Computed values

Q: What does r²SCAN+rVV10 and r²SCAN give for SnGe7Te8 (R3m)?
A: The C11 is 95.2 GPa, the C12 is 19.0 GPa, the C13 is 21.4 GPa, the C33 is 39.4 GPa, the C44 is 33.4 GPa and the C14 is -20.2 GPa.

Q: What does r2SCAN meta-GGA give for ZnGaCr4Se8 (F-43m) (remark: metallic, and in good metals electrons carry most of the heat)?
A: The B/G is 2.27, the longitudinal sound velocity is 4.50 km s⁻¹, the shear wave velocity is 2.37 km s⁻¹, the mean acoustic wave velocity is 2.65 km s⁻¹, the θ_D is 285 K and the minimum phonon thermal conductivity is 0.67 W m-1 K-1.

Task: estimate the r2SCAN meta-GGA result for YZrIn6 (P4/mmm).
Answer: real dielectric function ε_1(633 nm) -5.7 and optical dielectric constant (imaginary part, 633 nm) 28

Q: What does r2SCAN meta-GGA give for Sr2RhRuO8 (P1)?
A: The Rh 4d electron count per atom (filled states) is 6.7, the occupied Rh 4d band center relative to the valence band maximum is -3.93 eV, the Ru 4d electron count per atom (filled states) is 5.3, the occupied Ru 4d band center relative to the valence band maximum is -5.45 eV, the O 2p electron count per atom (filled states) is 4.8 and the occupied O 2p band center relative to the valence band maximum is -2.75 eV.

Task: estimate the r2SCAN meta-GGA result for CaSeF6 (R-3).
Answer: density of states effective mass for electrons 4.9 mₑ, electron effective density of states (Nc) at room temperature 2.7e+20 per cm³, gap to the next-higher conduction band 0.11 eV, effective mass (holes) 3.7 mₑ, density of states effective mass of holes 4.1 mₑ and effective density of states in the valence band at room temperature 2.1e+20 per cm³

Q: What does r²SCAN+U give for AgCr3O8 (C2/m)?
A: The net magnetic moment μ is 0.00 Bohr magnetons per atom.

Task: estimate the r2SCAN meta-GGA result for TiW2Si6 (C222).
Answer: reflectance at 450 nm 51 %, reflectance at 550 nm 52 %, reflectance at 633 nm 51 % and reflectance at 650 nm 51 %

Q: What does r²SCAN+U give for Sr2Cu(SeO3)2Cl2 (P21/c)?
A: The net magnetic moment μ is 0.00 Bohr magnetons per atom.

Task: estimate the r²SCAN+rVV10 result for tetragonal BiOF(001) grown on tetragonal CuInS2(110).
Answer: work of interfacial separation 0.541 J m⁻², shortest interatomic distance across the interface 2.16 angstrom and interface dipole barrier -1.02 eV

Task: estimate the DFT-LDA result for UGa (P-6m2).
Answer: calculated VBM–CBM gap 0.00 eV

Q: What does r²SCAN+rVV10 give for C8H7F3O6PbS (P-1)?
A: The average volume per atom is 11.0 Å3/atom.

Q: What does r2SCAN meta-GGA give for AsNO (Cc)?
A: The lowest q = 0 optical phonon frequency ν_opt (minus sign if imaginary) is 185.4 1/cm, the Tr(κ_L)/3 at room temperature is 28.92 W m-1 K-1 and the average κ_L at room temperature (isotopically pure) is 28.93 W m-1 K-1.